Computed values

crystal	space group	case	theory	result
Fmmm Rb2P3(111) on P42/mnm MnO2(110)	-	-	r2SCAN+rVV10	work of separation 1.18 J m-2; closest atomic contact across the interface 2.66 angstrom; interface dipole (ID) -4.56 eV
Li4SnSiS6	P1	+4.5% uniaxial strain along [100], other dimensions held	LDA	calculated Eg 2.2 eV
BeZn4SSe4	R3m, No. 160	constrained to the BeCd4SSe4 lattice	DD-r2SCANH	calculated lowest direct bandgap 2.273 eV
Ca3Pd7Si4	C2/m, No. 12	(001) surface plane, terminated by half a plane of Pd, with Pd and Ca beneath	r2SCAN	directionally averaged tensile surface stress 1.0 N/m